r²SCAN + SOC run on TaSe3 in P21/m, holes (remark: The undoped crystal's own electrons and holes change the coefficient by 10 μV/K or more up to 10²⁰ per cm³ at 300 K, up to 10²¹ at 600 K and up to 10²¹ at 900 K, and the second set's often at heavier doping and lower temperature too. Those values hang on the overlap, and on giving electrons and holes the same relaxation time. r2SCAN can close a real gap. HSE06 gives these bands no gap) finished: 600 K Seebeck coefficient when doped to 1e+18 carriers per cubic centimeter = 24 μV/K, 600 K Seebeck coefficient when doped to 1e+19 carriers per cubic centimeter = 25 μV/K, 600 K Seebeck coefficient when doped to 1e+20 carriers per cubic centimeter = 34 μV/K, 600 K Seebeck coefficient when doped to 1e+21 carriers per cubic centimeter = 47 μV/K
HSE06 + SOC run on La2AgP2O in C2/m, electrons finished: 600 K Seebeck coefficient when doped to 1e+18 carriers per cubic centimeter = -481 μV/K, 600 K Seebeck coefficient when doped to 1e+19 carriers per cubic centimeter = -354 μV/K, 600 K Seebeck coefficient when doped to 1e+20 carriers per cubic centimeter = -170 μV/K, 600 K Seebeck coefficient when doped to 1e+21 carriers per cubic centimeter = -46 μV/K
r²SCAN + SOC run on LaSc3S6 in P21/m, No. 11, n-type carriers (remark: The undoped crystal's own electrons and holes change the coefficient by 10 μV/K or more up to 10¹⁸ per cm³ at 900 K, and the second set's often at heavier doping and lower temperature too. Those values hang on the gap, and on giving electrons and holes the same relaxation time. r2SCAN usually makes a gap too narrow. HSE06 gives these bands a gap of 1.45 eV) finished: 600 K Seebeck coefficient when doped to 1e+18 carriers per cubic centimeter = -562 μV/K, 600 K Seebeck coefficient when doped to 1e+19 carriers per cubic centimeter = -365 μV/K, 600 K Seebeck coefficient when doped to 1e+20 carriers per cubic centimeter = -176 μV/K, 600 K Seebeck coefficient when doped to 1e+21 carriers per cubic centimeter = -38 μV/K
r²SCAN + SOC run on Bi7Ta3O18 in P1, No. 1, n-type carriers finished: 600 K Seebeck coefficient when doped to 1e+18 carriers per cubic centimeter = -618 μV/K, 600 K Seebeck coefficient when doped to 1e+19 carriers per cubic centimeter = -420 μV/K, 600 K Seebeck coefficient when doped to 1e+20 carriers per cubic centimeter = -228 μV/K, 600 K Seebeck coefficient when doped to 1e+21 carriers per cubic centimeter = -58 μV/K